{"compound": "La3In2", "space_group": "I4/mmm", "method": "MS0", "conventional cell volume (10 atoms) [Å³]": 310.2}
{"compound": "AgGa₃Te₅", "space_group": "R3, No. 146", "method": "r2SCAN+rVV10", "volume of the unit cell (hexagonal axes, Z = 12) [Å³]": 3203, "volume per atom [Å³]": 29.66}